Computed values

Cd(H<sub>2</sub>PO<sub>4</sub>)<sub>2</sub>·2H<sub>2</sub>O (space group No. 14)
functional: r²SCAN+rVV10
root-mean-square displacement of Cd along one axis at 298 K: 0.109 Å
root-mean-square displacement of H along one axis at 298 K: 0.169 Å
root-mean-square displacement of P along one axis at 298 K: 0.109 Å
root-mean-square displacement of O along one axis at 298 K: 0.139 Å